Calculated properties

* calcium palladium arsenide CaPdAs (I4₁md, tetragonal): r2SCAN+rVV10 elastic shear modulus 31 GPa, Young's modulus 83 GPa
* chromium niobium sulfide CrNbS₅ (P2₁/m, monoclinic): r2SCAN+rVV10 principal component of the electric field gradient at the chromium site 1.53 ×10²¹ V/m², EFG asymmetry parameter η at the Cr site 0.26, magnitude of CQ(Cr) 5.54 MHz, highest Cr NQR frequency 2.80 MHz, principal component of the electric field gradient at the niobium site 3.05 ×10²¹ V/m², EFG asymmetry parameter η at the Nb site 0.28
* Fe₄Rh₂Pd₂Pt intermetallic (C2/m, monoclinic): DFT (r2SCAN) Drude plasma frequency 4.74 eV, square root of the mean-square Fermi velocity 4.42 ×10⁵ m/s, electrical resistivity times electron MFP 12.9 ×10⁻¹⁶ Ω m², lowest plasma frequency ωp 4.16 eV, largest principal plasma frequency 5.32 eV, resistivity–mean free path product along the best axis 9.33 ×10⁻¹⁶ Ω m²
* YCoSi (P4/nmm): DFT (r2SCAN) Bader volume averaged over Y sites 16.6 Å3, Bader volume averaged over Co sites 13.9 Å3, Bader volume averaged over Si sites 22.2 Å3
* scandium gallium carbide Sc₃GaC (Pm3̄m, cubic), negative charge carriers (e⁻): r2SCAN + SOC (remark: The undoped crystal's own electrons and holes change the coefficient by 10 μV/K or more up to 10²⁰ per cm³ at 300 K, up to 10²⁰ at 600 K and up to 10²¹ at 900 K, and the second set's often at heavier doping and lower temperature too. Those values hang on the overlap, and on giving electrons and holes the same relaxation time. r2SCAN can close a real gap. HSE06 gives these bands no gap) largest ratio of power factor to scattering time at room temperature 5.5 ×10¹⁰ W/(m K² s), largest ratio of power factor to scattering time at 600 K 18 ×10¹⁰ W/(m K² s), largest ratio of power factor to scattering time at 900 K 27 ×10¹⁰ W/(m K² s)
* lanthanum copper zinc phosphide LaCuZnP₂ (P3m1, trigonal), at a temperature of 300 K: DFT (r2SCAN) third- to second-order force ratio F3/F2 in percent at classical thermal displacements 20, 4ph percentage of the scattering rate of heat-carrying modes 25, percentage of lattice thermal conductivity from wave-like tunnelling 2
* barium strontium calcium selenide BaSrCa₂Se₄ (P2/m, monoclinic): r2SCAN+rVV10 C11 85.3 GPa, C12 25.4 GPa, C13 32.8 GPa, C22 84.6 GPa, C23 32.7 GPa, C33 80.9 GPa
* Ge₄SeS₃ (P1̄, triclinic), negative charge carriers (e⁻): HSE06 + SOC Seebeck coefficient at 900 K and a carrier concentration of 1e+18 cm⁻³ -703 μV K⁻¹, Seebeck coefficient at 900 K and a carrier concentration of 1e+19 cm⁻³ -505 μV K⁻¹, Seebeck coefficient at 900 K and a carrier concentration of 1e+20 cm⁻³ -308 μV K⁻¹, Seebeck coefficient at 900 K and a carrier concentration of 1e+21 cm⁻³ -120 μV K⁻¹
* zinc indium nitride Zn₃In₂N₄ (P3m1, trigonal): DFT (r2SCAN) mean atomic volume 14.2 A^3/atom
* Bi(0001) on Ti2N(110) (anti-rutile structure): r2SCAN+rVV10 interfacial work of separation 2.24 J/m2, min(W_sep, 2γ_metal) 0.622 J/m2, contact angle 0 deg, equilibrium interfacial distance d0 1.49 Å
* thallium tin sulfide Tl₂Sn₂S₅ (C2/c, monoclinic), (132̄) surface plane: r2SCAN+rVV10 surface energy per unit area 0.36 J/m2
* K2Zr(IO3)6 (R-3), holes: HSE06 + SOC largest ratio of power factor to scattering time at room temperature 6.7 ×10¹⁰ W/(m K² s), largest ratio of power factor to scattering time at 600 K 9.4 ×10¹⁰ W/(m K² s), largest ratio of power factor to scattering time at 900 K 10 ×10¹⁰ W/(m K² s)
* Ca₃Pd₈Bi intermetallic (R3m, rhombohedral): DFT (r2SCAN) Drude plasma frequency 2.91 eV, square root of the mean-square Fermi velocity 3.20 ×10⁵ m/s, electrical resistivity times electron MFP 19.6 ×10⁻¹⁶ Ω m², lowest plasma frequency ωp 2.52 eV, largest principal plasma frequency 3.09 eV, resistivity–mean free path product along the best axis 17.4 ×10⁻¹⁶ Ω m²
* calcium gallium arsenide CaGaAs (Pnma, orthorhombic): DFT (r2SCAN) (remark: has imaginary modes) most negative phonon frequency -41 cm-1
* calcium thorium niobium oxide CaThNb₂O₈ (C2, monoclinic): hybrid DFT (HSE06) theoretical Eg^dir 5.49 eV
* clinoenstatite-type magnesium metagermanate, N_O, crystallographic site 8f, atomic coordinates (0.14, 0.43, 0.6): r2SCAN with HSE06 band edges number of unpaired electrons in the +1 charge state 0.00, number of unpaired electrons in the 0 charge state 1, number of unpaired electrons in the -1 charge state 0.00
* La₄N₂Se₃ (C2/c, monoclinic), Hᵢ: hybrid DFT (HSE06) (+/-) defect level above the top of the valence band 1.90 eV, (+/-) defect level below the bottom of the conduction band 0.49 eV
* WMoSe₃S (P6̄m2, hexagonal): r2SCAN+rVV10 shifted to the HSE06 gap theoretical absorption onset relative to the band gap 0.85 eV, direct-transition absorption onset at α = 10 × 10⁴ cm⁻¹ 2.07 eV, α_dir(589 nm) 11 per μm, ideal solar cell efficiency for a 0.5 μm thick absorber with direct absorption only 12.4 %
* nickel rhodium germanide Ni₁₄RhGe (Amm2, orthorhombic): DFT (r2SCAN) occupation n_4p per Ge atom 3.1, centroid of the occupied Ge 4p PDOS (EF = 0) -5.09 eV
* ZrCo₂Zn intermetallic (P4/mmm, tetragonal): DFT (r2SCAN) E_f -0.13 eV/atom
* yttrium chloride YCl₄ (C2/m, monoclinic): r2SCAN+rVV10 mean atomic volume 33.9 A^3/atom
* rock-salt scandium antimonide, negative charge carriers (e⁻): r2SCAN + SOC (remark: The undoped crystal's own electrons and holes change the coefficient by 10 μV/K or more up to 10²¹ per cm³ at 300 K, up to 10²¹ at 600 K and up to 10²¹ at 900 K, and the second set's often at heavier doping and lower temperature too. Those values hang on the overlap, and on giving electrons and holes the same relaxation time. r2SCAN can close a real gap. HSE06 gives these bands no gap) largest ratio of power factor to scattering time at room temperature 0.81 ×10¹⁰ W/(m K² s), largest ratio of power factor to scattering time at 600 K 3.1 ×10¹⁰ W/(m K² s), largest ratio of power factor to scattering time at 900 K 6.7 ×10¹⁰ W/(m K² s)
* Ti₂CrIr₂CoGa₂ (P4̄m2, tetragonal), vanadium replacing Cr, on 1 of 4 sublattice sites: MACE-MPA-0 (machine-learned potential) substitutional energy -0.46 eV
* hafnium titanium telluride HfTi₂Te (Pnma, orthorhombic): DFT (r2SCAN) theoretical E_gap with SO coupling 0.00 eV